We ran DFT (PBEsol) on CoTi4Zr in P4/mmm, No. 123 and found that its cell volume V (Z = 1) is 96.65 Å³.
When BrClCsIPb in Pmmm, No. 47 is calculated with DFT (PBE), the conventional cell volume (Z = 1) is 222.3 Å³ and the volume per atom is 44.46 Å³.
When simple hexagonal elemental silicon in P6/mmm, No. 191 is calculated with HSE06 hybrid DFT, the cell volume is 14.76 Å³, the number of atoms in the cell is 1 and the volume per atom is 14.76 Å³.
When Li3SbS4 (lithium tetrathioantimonate) in P-43m, No. 215 is calculated with r2SCAN meta-GGA, the unit cell volume is 229.4 Å³ and the number of atoms in the cell is 8.
When Sr2LaOsO6 in P-1 is calculated with r2SCAN meta-GGA, the unit cell volume (20 atoms) is 293.4 Å³ and the volume per atom is 14.67 Å³.
We ran MACE-MPA-0 (machine-learned potential) on Ti4CoCu3 in P4mm and found that its conventional cell volume (8 atoms) is 113.4 Å³.
When Au3Ag in Fmmm is calculated with r2SCAN meta-GGA, the unit cell volume (Z = 4) is 279.2 Å³.
When Bi2Pt4Sb2Ti3 in I-42m, No. 121 is calculated with r2SCAN meta-GGA, the conventional cell volume is 486.2 Å³, the number of formula units Z is 2 and the volume per atom is 22.10 Å³.
When CdMgS2 in P-6m2, No. 187 is calculated with DFT-LDA, the conventional cell volume is 200.6 Å³ and the number of formula units Z is 2.
When Se2Sr2Te in I4/mmm, No. 139 is calculated with DFT (PBEsol), the unit cell volume (10 atoms) is 297.0 Å³.
When Li6MgZrO6 in R3 is calculated with r2SCAN meta-GGA, the conventional cell volume (hexagonal axes) is 400.3 Å³ and the number of atoms in the cell is 42.
We ran MACE-MPA-0 (machine-learned potential) on monoclinic Ba2BiO6Ta and found that its unit cell volume is 326.3 Å³ and its number of atoms in the cell is 20.
We ran CHGNet 0.3.0+D3(BJ) (machine-learned potential) on ordered Zr0.5Hf0.5O2 in P-4m2, No. 115 and found that its unit cell volume (6 atoms) is 67.45 Å³.
We ran HSE06 hybrid DFT on MnAl (manganese aluminum) in Pm-3m, No. 221 and found that its cell volume V is 29.83 Å³, its number of formula units Z is 1 and its volume per atom is 14.92 Å³.
We ran MACE-MPA-0 (machine-learned potential) on Ru2Sn2Sr in I4/mmm, No. 139 and found that its cell volume V is 231.1 Å³ and its number of formula units Z is 2.
We ran rev-vdW-DF2 on TaWS2Se2 in P-6m2 and found that its cell volume is 119.5 Å³, its number of formula units Z is 1 and its volume per atom is 19.91 Å³.
When H6Mg2Os in Fm-3m, No. 225 is calculated with PET-OMat-S (machine-learned potential), the cell volume (36 atoms) is 297.9 Å³.
When NbNiSi3 in Cmmm, No. 65 is calculated with HISS, the volume of the unit cell (20 atoms) is 277.3 Å³.
When NbO6Sr2Zr in I4/m, No. 87 is calculated with r2SCAN meta-GGA, the cell volume is 270.2 Å³ and the number of formula units Z is 2.
We ran PBE0 on Ca7O32SnSr24 in R3m, No. 160 and found that its unit cell volume (hexagonal axes) is 3168 Å³ and its number of atoms in the cell is 192.
We ran r2SCAN+rVV10 on W4B4Se11S in P-3m1 and found that its unit-cell volume is 748.0 Å³ and its number of formula units Z is 2.
When BaGe2In4 in P42/mnm, No. 136 is calculated with DFT (PBEsol), the unit cell volume (14 atoms) is 367.3 Å³.
We ran WC on LaRuSi3 in I4mm, No. 107 and found that its volume of the unit cell (10 atoms) is 178.6 Å³.
When Al5GaSr in P4mm, No. 99 is calculated with DFT (PBEsol), the volume of the conventional unit cell (7 atoms) is 148.7 Å³.
When Ge2MgTm2 in P4/mbm, No. 127 is calculated with r2SCAN meta-GGA, the unit-cell volume (10 atoms) is 213.2 Å³.
When BaVF6 in R-3m is calculated with ωB97X, the conventional cell volume (hexagonal axes) is 341.2 Å³ and the number of atoms in the cell is 24.
We ran optB86b-vdW on Pb2Bi in P-3m1 and found that its cell volume is 184.9 Å³ and its number of atoms in the cell is 6.
We ran SCAN on hexagonal cadmium(II) telluride and found that its unit-cell volume is 139.5 Å³ and its number of atoms in the cell is 4.
We ran r2SCAN meta-GGA on KNa9Tl3 in C2/m and found that its unit cell volume (26 atoms) is 877.8 Å³.
When Hf3VN4 in Imm2 is calculated with PET-OMat-S (machine-learned potential), the cell volume (16 atoms) is 175.7 Å³.
When Sn2O3 (ditin trioxide) in P21/c, No. 14 is calculated with r2SCAN meta-GGA, the volume of the unit cell is 281.2 Å³, the number of formula units Z is 4 and the volume per atom is 14.06 Å³.
We ran r2SCAN meta-GGA on HfZr2In9 in Fmmm and found that its conventional cell volume (Z = 4) is 1069 Å³.